Simulation summary

Formula & Space group & Theory & Result \\
\hline
monoclinic Pd3AuIn & C2/c & DFT (PBEsol) & unit cell volume 318.3 Å³; number of atoms in the cell 20 \\
SnGeP2 & I-42d & DFT (PBEsol) & unit cell volume (16 atoms) 345.3 Å³ \\